DFT results

Pd2TiIn [P4/mmm, #123] by r²SCAN → reflectance (450 nm) 49 %, reflectance (550 nm) 49 %, reflectance (633 nm) 54 %, reflectance (650 nm) 55 %
Sr6SnO8 [Fm-3m, #225], Sr_Sn defect by r2SCAN with HSE06 band edges → transition level above valence band (-1/-2) 1.70 eV, transition level below conduction band (-1/-2) 2.26 eV
BaAu2GeSe3S [P1, #1], absolute temperature 300 K by r2SCAN+rVV10 → cubic forces at classical thermal displacements percent of harmonic 20, four phonon percent of heat carrying phonons scattering 15, tunnelling percent of conductivity 8
Gd3AlS6 [Cmc21, #36] by r²SCAN → largest spin moment within a sphere 6.97 μB, mean spin splitting in the top 1 eV of filled states 0.009 eV, mean spin splitting in the bottom 1 eV of empty states 0.004 eV, best other order less best altermagnet 0.0 meV per magnetic atom
TaCo3(10-11) surface [R-3m, #166], top layer 2 Co, then Co by r²SCAN → work function 4.48 eV
Cs3RhO4 [I4/mmm, #139] by GGA-PBEsol → density of states within about 0.2 eV of the Fermi level 0.500 states/eV per atom, spin polarisation near the Fermi level 99.56 %, largest spin moment on one atom 0.718 μB
Rb2BaAs2O6 [C2/m, #12] by r²SCAN → distance to the next valence band 0.65 eV
YPt2O6 [P-31m, #162] by r²SCAN → absorption of a small sphere in water (400 to 700 nm) 3.5 μm²/μm³, absorption of a small sphere in water (700 to 1350 nm) 4.5 μm²/μm³
hexagonal Mn5Si3 [P63/mcm, #193], paired Mn-on-Si and Si-on-Mn antisites, charge: 0 by r²SCAN (remark: ends as another defect, in which an exchanged atom lies far from the site that it was given) → energy to exchange two nearby atoms 2.67 eV
Pb2SnS3 [Amm2] by mBEEF (remark: doubtful: it includes the strain energy of another functional's geometry) → formation energy -0.47 eV per atom
Ni5Pt [C2/m, #12] by r²SCAN → sizes of spin moments (with spin-orbit coupling, Pt) 0.33 μB, net spin moment (with spin-orbit coupling) 4.11 μB per formula unit
CCl3F3Ge [C2/m, #12], under uniaxial strain of +3% in the [100] direction, other dimensions fixed by HSE06+D3 → calculated smallest direct gap 6.505 eV